DFT results

r²SCAN predicts that LaNb8O14 (Pbam) has an E_form of -2.78 eV atom⁻¹.

r²SCAN predicts that ScRuGa2 (P2_1/m) has an E_form of -0.61 eV atom⁻¹.

HSE predicts that Ga5NAs4 (Imm2) (remark: doubtful: it includes the strain energy of another functional's geometry) has an E_form of -0.33 eV atom⁻¹.

r²SCAN predicts that Ca2Au7Al12 (P-3) has an E_form of -0.52 eV atom⁻¹.

r2SCAN+rVV10 predicts that MnSbTe3 (Pnma) has an E_form of -0.28 eV atom⁻¹.

r²SCAN gives Zr2CTe2 (P-3m1) an E_form of -0.90 eV atom⁻¹.

r²SCAN gives Fe2Ga (P6_3/mmc) an E_form of -0.03 eV atom⁻¹.

r²SCAN predicts that AmBrF (P4/nmm) has an E_form of -3.02 eV atom⁻¹.

GGA-PBEsol gives V4WC4 (I4/m) an E_form of -0.51 eV atom⁻¹.

r²SCAN gives Y6Co2Zn (Immm) an E_form of -0.12 eV atom⁻¹.

MS2 gives Ti2P2TeSe (Imm2) (remark: doubtful: it includes the strain energy of another functional's geometry) an E_form of -0.90 eV atom⁻¹.

PET-OMAD-S+D3(BJ) (machine-learned potential) gives Cu4Zn2SiGeSe8 (Amm2) an E_form of -0.30 eV atom⁻¹.

r2SCAN+U gives LiNiSi4O10 (P2/c) an E_form of -2.66 eV atom⁻¹.

PET-OMAD-S (machine-learned potential) gives BaS2 (I4/mcm) an E_form of -1.44 eV atom⁻¹.

r²SCAN predicts that Co3Al2B2 (Cmmm) has an E_form of -0.34 eV atom⁻¹.

r²SCAN gives Ti3VRu (R3m) an E_form of -0.35 eV atom⁻¹.

r²SCAN predicts that BaGaNpO6 (P312) has an E_form of -2.61 eV atom⁻¹.

SG4 gives InGa4P2Sb3 (R3m) (remark: doubtful: it includes the strain energy of another functional's geometry) an E_form of -0.11 eV atom⁻¹.

r2SCAN+rVV10 predicts that RbK2Bi (P-6m2) has an E_form of -0.50 eV atom⁻¹.

r²SCAN gives Ho2PdTl2In6 (P4/mmm) an E_form of -0.46 eV atom⁻¹.

HSE gives YAlN2 (Pna2_1) an E_form of -1.49 eV atom⁻¹.

revTPSS gives Mo2RuNi (P4/mmm) an E_form of -0.02 eV atom⁻¹.

r²SCAN gives TlGeSe3 (P2_1/c) an E_form of -0.36 eV atom⁻¹.

r²SCAN gives Ni4RhCu3 (P2/c) an E_form of 0.05 eV atom⁻¹.